Calculated properties

- Ca2SiSe4 (Cmmm): r2SCAN volume of the conventional unit cell 380.7 Å³, number of formula units Z 2
- NaAuF6 (R-3): r2SCAN volume of the unit cell (hexagonal axes, 24 atoms) 342.5 Å³
- BiSb5Te6 (P3m1): PBE+D3(BJ) unit cell volume 377.8 Å³, number of formula units Z 1
- SrMo2O4 (P21/m): r2SCAN+U volume of the conventional unit cell (14 atoms) 202.4 Å³